First-principles data

1. Ti$_{3}$Cu$_{4}$ in I4/mmm, -1.6% [001] uniaxial strain: PBEsol+DMFT Sommerfeld constant 15.505 mJ/(mol K²)
2. IrNi$_{6}$Cu$_{3}$Ag$_{2}$ in Immm: PBEsol+DMFT Sommerfeld constant 85.92 mJ/(mol K²)
3. Ru$_{4}$NiPd$_{3}$P$_{4}$ in P-43m: PBEsol+DMFT Sommerfeld constant 15.52 mJ/(mol K²)
4. Hf$_{2}$AlB$_{6}$, (10-10)-oriented film, ~9 Å thick ({11-20} of the parent hexagonal lattice), outermost Hf replaced by Nb: PBEsol+DMFT Sommerfeld constant 7.299 mJ/(mol K²)
5. HfNb$_{2}$AlC$_{2}$ in P6$_{3}$/mmc: PBEsol+DMFT Sommerfeld constant 4.134 mJ/(mol K²)
6. CoNiGe, (10-10)-oriented film, ca. 11 Å thick, in the ordered crystal's own setting, outermost Co sites occupied by Pt: PBEsol+DMFT Sommerfeld constant 7.443 mJ/(mol K²)
7. CaCo$_{3}$ZnAl in P2/m: PBEsol+DMFT Sommerfeld constant 86.52 mJ/(mol K²)
8. MoWGe4 in Cmmm, 1 + 1 superlattice: PBEsol+DMFT Sommerfeld constant 3.180 mJ/(mol K²)
9. VW$_{2}$Si$_{6}$ in C222, (001)-oriented surface, film 6.4 angstroms in thickness: PBEsol+DMFT Sommerfeld constant 12.879 mJ/(mol K²)
10. HfFe2Ge in Fm-3m, (110) surface, 8.4 Å film: PBEsol+DMFT Sommerfeld constant 20.988 mJ/(mol K²)
11. NbTi2Te6 in C2/m: PBEsol+DMFT Sommerfeld constant 14.625 mJ/(mol K²)
12. MnFe$_{2}$Ga in Fm-3m, (110)-oriented surface, film 4.0 angstroms in thickness: PBEsol+DMFT (remark: not the ground state) Sommerfeld constant 88.08 mJ/(mol K²)
13. Ru$_{2}$Ir$_{2}$Co in Immm: PBEsol+DMFT Sommerfeld constant 18.480 mJ/(mol K²)
14. Mo$_{2}$VSe$_{6}$ in C2/m: PBEsol+DMFT Sommerfeld constant 19.503 mJ/(mol K²)
15. Co$_{5}$Ge in Amm2: PBEsol+DMFT Sommerfeld constant 69.66 mJ/(mol K²)
16. CoPtCu in I4mm: PBEsol+DMFT Sommerfeld constant 64.77 mJ/(mol K²)
17. Ni$_{3}$Cu$_{4}$ in C2/m, (100)-oriented surface, film 10.8 angstroms in thickness: PBEsol+DMFT Sommerfeld constant 76.51 mJ/(mol K²)
18. ZrNiGe in Pnma, +1% uniaxial strain along [010]: PBEsol+DMFT Sommerfeld constant 1.989 mJ/(mol K²)
19. KRuO3 in R-3m: PBEsol+DMFT Sommerfeld constant 8.050 mJ/(mol K²)
20. TiAu3Zn2 in P4/mmm, (110) surface, 6.5 Å film: PBEsol+DMFT Sommerfeld constant 14.520 mJ/(mol K²)
21. Ni$_{2}$CuAuSe$_{8}$ in C2/m, in the unit cell of Ni$_{2}$CuAuTe$_{8}$: PBEsol+DMFT Sommerfeld constant 17.88 mJ/(mol K²)
22. ZrRuOsAl in F-43m: PBEsol+DMFT Sommerfeld constant 8.732 mJ/(mol K²)
23. BaNiGa3 in I4mm, (100) surface, 4.4 Å film: PBEsol+DMFT Sommerfeld constant 15.210 mJ/(mol K²)
24. Hf5Mn4Co in P4/mmm, on the lattice of Ti5Mn4Co: PBEsol+DMFT Sommerfeld constant 21.52 mJ/(mol K²)
25. V$_{3}$NiS$_{6}$ in R-3: PBEsol+DMFT Sommerfeld constant 58.09 mJ/(mol K²)
26. VCrPt2 in P4/mmm, 1 + 1 superlattice: PBEsol+DMFT Sommerfeld constant 28.472 mJ/(mol K²)
27. LuFeSi in P4/nmm: PBEsol+DMFT Sommerfeld constant 6.582 mJ/(mol K²)
28. Co$_{3}$Al$_{2}$Si in P4/mmm, (110)-oriented surface, film 7.9 angstroms in thickness: PBEsol+DMFT Sommerfeld constant 10.284 mJ/(mol K²)
29. Ti$_{4}$Fe$_{3}$Rh in P4/mmm: PBEsol+DMFT Sommerfeld constant 20.992 mJ/(mol K²)
30. TaTiRu$_{6}$ in Pmm2: PBEsol+DMFT Sommerfeld constant 23.088 mJ/(mol K²)
31. Co4Al3GaGe4 in I4mm: PBEsol+DMFT Sommerfeld constant 24.74 mJ/(mol K²)
32. B19 TiPd in Pmma: PBEsol+DMFT Sommerfeld constant 7.106 mJ/(mol K²)